| Crystal | Space group | Method | Remark | Result |
|---|---|---|---|---|
| wolframite-type indium orthoniobate | - | DFT-HSE06 | - | volume of the unit cell 144.3 Å³; number of formula units Z 2; volume per atom 12.03 Å³ |
| hexagonal SrCuP | P6_3/mmc, No. 194 | DFT-HSE06 | - | cell volume (Z = 2) 125.4 Å³ |
| rhombohedral ThPb | R-3m, No. 166 | PET-MAD-S 1.6 (machine-learned potential) | - | volume of the unit cell (hexagonal axes, Z = 3) 183.4 Å³ |
| tetragonal CrFe5Al2 | I4/mmm, No. 139 | DFT (LDA) | - | volume of the unit cell (16 atoms) 169.8 Å³ |
| tetragonal Co4Cu5 | I4/mmm, No. 139 | DFT-r2SCAN | doubtful: the cell isn't fully relaxed | cell volume 201.6 Å³; number of atoms in the cell 18 |
| tetragonal ScB4Sb5 | I-4, No. 82 | DFT-r2SCAN | - | volume of the conventional unit cell (Z = 2) 425.2 Å³ |
| tetragonal FePt2Ni | P4/mmm, No. 123 | SevenNet-l3i5 (machine-learned potential) | - | unit cell volume 55.20 Å³; number of formula units Z 1 |
| monoclinic Al4TeS3 | Cm, No. 8 | rVV10 | - | unit cell volume (16 atoms) 400.6 Å³; volume per atom 25.04 Å³ |
| TiPtPd2 | P4/mmm | mBEEF | - | volume of the unit cell (Z = 1) 58.15 Å³ |
| orthorhombic Ba2PbBi2 | Immm, No. 71 | r2SCAN+rVV10 | - | unit cell volume (10 atoms) 385.7 Å³ |
| tetragonal Co3BeAl2 | P4/mmm, No. 123 | DFT-r2SCAN | - | unit-cell volume 62.16 Å³; number of atoms in the cell 6; volume per atom 10.36 Å³ |
| tetragonal SrMg2As2 | I4/mmm, No. 139 | PET-MAD-S 1.6 (machine-learned potential) | - | cell volume (Z = 2) 243.5 Å³ |
| Sn3SeTe2 | P-3m1 | DFT-r2SCAN | - | unit cell volume 366.5 Å³; number of formula units Z 2 |
| hexagonal Nb4RuAlN2 | P-6m2, No. 187 | DFT-PBEsol | - | unit-cell volume (Z = 1) 109.9 Å³ |
| rhombohedral silver hydrogen difluoride (AgHF2) | R-3m, No. 166 | PET-MAD-S 1.6 (machine-learned potential) | - | cell volume V (hexagonal axes, 12 atoms) 166.1 Å³; volume per atom 13.85 Å³ |
| monoclinic Li3AsSe3S | Cm, No. 8 | DFT-HSE06 | - | cell volume (16 atoms) 367.9 Å³ |
| trigonal Cd5HgS3Se3 | P3m1, No. 156 | DFT-r2SCAN | - | cell volume 327.4 Å³; number of atoms in the cell 12 |
| tetragonal SrBe2PAs | I4mm, No. 107 | DFT-PBEsol | - | unit cell volume 171.3 Å³; number of atoms in the cell 10; volume per atom 17.13 Å³ |
| tetragonal TeSe2 | P4_12_12, No. 92 | DFT-PBEsol | - | conventional cell volume 352.2 Å³; number of atoms in the cell 12; volume per atom 29.35 Å³ |
| Sc4S2SeTe3 | Imm2 | BEEF-vdW | - | volume of the unit cell 498.4 Å³; number of formula units Z 2 |
| monoclinic ScVCoB6 | P2/m, No. 10 | DFT-r2SCAN | - | unit cell volume 298.4 Å³; number of formula units Z 4; volume per atom 8.290 Å³ |
| orthorhombic In2Al2AsSb3 | Fmm2, No. 42 | DFT-PBEsol | - | cell volume V 963.2 Å³; number of formula units Z 4 |
| rhombohedral CoCu6 | R-3, No. 148 | PET-OMat-S (machine-learned potential) | - | unit cell volume (hexagonal axes, 21 atoms) 244.4 Å³; volume per atom 11.64 Å³ |
| α-tungsten monocarbide | - | AM05 | - | unit cell volume 20.46 Å³; number of formula units Z 1; volume per atom 10.23 Å³ |
| LaInHgTe3 | Cmcm | DFT-PBEsol | - | unit cell volume (24 atoms) 771.7 Å³ |
| tetragonal YCo4Al8 | I4/mmm, No. 139 | DFT-r2SCAN | - | volume of the unit cell (26 atoms) 366.6 Å³ |
| cubic strontium titanium trioxide | Pm-3m, No. 221 | DFT-PBE | - | cell volume (Z = 1) 61.34 Å³ |
| LiSrP | P63/mmc | r2SCAN+rVV10 | - | unit cell volume (6 atoms) 131.9 Å³ |
| La8Ga2Al | C2/m | DFT-r2SCAN | - | unit cell volume (Z = 2) 697.8 Å³ |
| rhombohedral PbSnSb2 | R3m, No. 160 | PET-MAD-S 1.6 (machine-learned potential) | - | unit cell volume (hexagonal axes) 382.1 Å³; number of atoms in the cell 12 |
| WAl5 | R32 | DFT-r2SCAN | - | cell volume V (hexagonal axes, Z = 3) 272.1 Å³ |
| tetragonal ScZrRuAu | P4mm, No. 99 | DFT-r2SCAN | - | unit-cell volume (4 atoms) 73.20 Å³; volume per atom 18.30 Å³ |